First-principles data

Compound  Symmetry  System  Method  Remark  Result
Mn3(BO3)2  Pnnm  at 600 K  r²SCAN+U  -  lattice thermal conductivity 2.4 W m⁻¹ K⁻¹; isotopically pure lattice thermal conductivity 2.5 W m⁻¹ K⁻¹; κ_L at 100 nm grain size 2.1 W m⁻¹ K⁻¹; lattice component of thermal diffusivity 0.69 mm²/s; volumetric specific heat at constant volume 3.44 MJ/(m³ K); mode-heat-capacity-weighted average anharmonic linewidth as a percentage of frequency 5.9
trigonal LiScVCl₆  P3̄1c  -  r²SCAN+U  -  in-plane (ab) electron effective mass 4.2 mₑ
triclinic Hg₃Zn₄Te₇  P1  point defect Cd_Hg (site 1 of 3), 1/6 substitution  hybrid DFT (HSE06)  doubtful: it includes the strain energy of another functional's geometry  substitution energy E_sub -0.63 eV
rhombohedral In₂Al₃P₂Sb₃  R3m  -  HSEsol  doubtful: the gap is so narrow that the bands may be inverted  electron effective mass 0.10 mₑ
orthorhombic Ba₄SSe₃  Pmmm  -  TASK  doubtful  electron effective mass 0.43 mₑ
cubic ZnSe  -  point defect Znᵢ  DD-RSH-CAM  further charges may be stable  (2+/0) thermodynamic transition level above the valence band edge 2.62 eV; (2+/0) thermodynamic transition level below the conduction band edge 0.44 eV
tetragonal BaSrFe₂O₆  P4/mmm  -  DFT (r2SCAN)  doubtful  spin polarisation of the electronic states near the Fermi level 29.79 %
monoclinic CoSbTe  P2/m  -  r²SCAN+rVV10, with independent particles  -  k_film(248 nm) 2.63; refractive index n of the film at 248 nm 1.57